{"formula": "Si in place of Ga at the interface of TiN(111) on GaN(10-10)", "case": "3.03×10¹⁴ per cm²", "xc": "HSE06", "remark": "another sort of site lies lower; a lone dopant may differ; an idealized interface; the same calculation in r2SCAN failed its lab check on Si and Ge", "energy relative to the main interface site (in place of Ga, in the interior of GaN) [eV]": 2.23, "energy relative to the main interface site (in place of Ga, in the third atomic layer of GaN) [eV]": 1.18, "energy relative to the main interface site (in place of Ga, in the second atomic layer of GaN) [eV]": 0.00, "energy relative to the main interface site (in place of Ti, in the first atomic layer of TiN) [eV]": -0.12}
{"formula": "antimony impurity on the Si site at a rough Si(001)/SiO2 interface", "case": "incorporated dose: 1.69x10^14 at/cm2", "xc": "r2SCAN", "remark": "energies inside the oxide are probably several eV too high; an idealized interface; this method failed its lab check", "energy relative to the main interface site (in place of Si, in the interior of SiO2) [eV]": 5.52, "energy relative to the main interface site (in place of O, in the interior of SiO2) [eV]": 1.12}
{"formula": "Te in place of Si at the interface of NiSi2(001) on Si(001)", "case": "1.69×10¹⁴ per cm²", "xc": "r2SCAN", "remark": "a lone dopant may differ; an idealized interface; this method failed its lab check", "energy relative to the main interface site (in place of Si, in the interior of Si) [eV]": 0.09, "energy relative to the main interface site (in place of Si, in the seventh atomic layer of Si) [eV]": 0.06, "energy relative to the main interface site (in place of Si, in the third atomic layer of Si) [eV]": 0.03, "energy relative to the main interface site (in place of Si, in the second atomic layer of Si) [eV]": 0.02, "energy relative to the main interface site (in place of Si, in the first atomic layer of Si) [eV]": 0.19, "energy relative to the main interface site (in place of Si, in the interface) [eV]": 0.00}
{"formula": "Mn_Al or Mn_Ga at the Al0.5Ga0.5As/GaAs(001) interface", "case": "incorporated dose: 1.56x10^14 at/cm2", "xc": "r2SCAN", "energy relative to the main interface site (in place of Al, in the interior of Al0.5Ga0.5As) [eV]": 0.05, "energy relative to the main interface site (in place of Ga, in the interior of Al0.5Ga0.5As) [eV]": 0.04}